DFT results

crystal  symmetry  case  theory  remark  result
vacancy-ordered double perovskite Rb2SnBr6  Fm-3m  -  r2SCAN+rVV10 shifted to the HSE06 gap  -  long-wavelength index of refraction 1.88; high-frequency dielectric constant ε_∞ 3.55; refractive index at 589 nm 1.96; photon energy at which the direct absorption coefficient reaches 1 μm⁻¹ 2.76 eV; calculated blueshift of the absorption onset from the bandgap 0.53 eV; photon energy at which the direct absorption coefficient reaches 10 μm⁻¹ 3.67 eV
La₂PdRhO₆  C2/m  -  DFT-r2SCAN  -  electron m* at 14° relative to the a–b plane normal 7.2 m_0; conduction-band effective mass along b 8.2 m_0; effective mass m_n* for electrons 14° away from the a axis 25 m_0
Ag₂InSeS₂  Cc  -  DFT-PBEsol  -  mean atomic volume 24.2 Å³/atom
ordered Ge₀.₅Si₀.₅  Pmma  -  DFT-r2SCAN  -  hole effective mass along a 0.13 m_0; effective hole mass along the crystallographic c axis 0.28 m_0; m*_h,b 0.72 m_0
Ba₂In₂As₂P  C2/m  -  r2SCAN+rVV10  -  average Bader charge of Ba 1.36 e; average Bader charge of In 0.54 e; average Bader charge of As -1.19 e; average Bader charge of P -1.41 e
Ca2Cu3  -  (10-10) film, about 11 Å thick, with Li for the outermost Ca  DFT-HSE06  -  calculated VBM–CBM gap 0.00 eV
Na4CdP2  R-3m  -  r2SCAN+rVV10  -  Cd 4d orbital occupancy per atom 9.9; centroid of the occupied Cd 4d PDOS (E_VBM = 0) -8.59 eV; P 3p orbital occupancy per atom 4.7; centroid of the occupied P 3p PDOS (E_VBM = 0) -1.19 eV
LaTiO₃  C2/m  -  AM05  -  DOS near E_F (about ±0.2 eV) 0.276 states/eV per atom
amorphous Si₀.₈₅Mg₀.₁₅O₁.₈₅  -  -  DFT-HSE06  a learned potential made the glass  calculated bandgap with tail states 5.798 eV
V7Tc7Ni3Al4B14  Amm2  no spin  DFT-r2SCAN  -  formation energy from the elements -0.67 eV atom⁻¹
Ca2HfZrO6  P21/c  F on O's site, site 4e at 0.35 0.04 0.25  r2SCAN with HSE06 band edges  further charges may be stable  donor level (0/1+) above E_v 5.39 eV; donor level (0/1+) below E_c 0.46 eV
CrMn₃Ga₂C₂  P3m1  -  DFT-r2SCAN  -  3d-projected local density of states at the Fermi level per eV per chromium atom 0.74; 3d-projected local density of states at the Fermi level per eV per manganese atom 0.45; 4s-projected local density of states at the Fermi level per eV per gallium atom 0.019; 4p-projected local density of states at the Fermi level per eV per gallium atom 0.11; 2p-projected local density of states at the Fermi level per eV per carbon atom 0.065